Simulation summary

Cu2Ga2Se3S (C2), Ni on Cu's site / DD-RSH-CAM / donor level (+1/0) above E$_v$: 1.56 eV / donor level (+1/0) below E$_c$: 0.52 eV